Ag2 Mg1 Pd5 in I4/mmm; r2SCAN; states at the Fermi level per eV per atom of its element (Pd 4d): 0.91; states at the Fermi level per eV per atom of its element (Ag 4d): 0.077
Ti4W2Ge5 in Ibam; r2SCAN; states at the Fermi level per eV per atom of its element (Ti 3d): 0.92; states at the Fermi level per eV per atom of its element (W 5d): 0.51; states at the Fermi level per eV per atom of its element (Ge 4s): 0.010; states at the Fermi level per eV per atom of its element (Ge 4p): 0.078
Ce2 Pa1 Rb3 Se6 in C2/m; r2SCAN+rVV10; states at the Fermi level per eV per atom of its element (Ce 5d): 0.52; states at the Fermi level per eV per atom of its element (Ce 4f): 1.20; states at the Fermi level per eV per atom of its element (Pa 6d): 0.52; states at the Fermi level per eV per atom of its element (Pa 5f): 1.98; states at the Fermi level per eV per atom of its element (Se 4p): 0.035
Co1 La1 Zn2 in Cmcm; r2SCAN; states at the Fermi level per eV per atom of its element (La 5d): 0.54; states at the Fermi level per eV per atom of its element (La 4f): 0.11; states at the Fermi level per eV per atom of its element (Co 3d): 0.59; states at the Fermi level per eV per atom of its element (Zn 3d): 0.009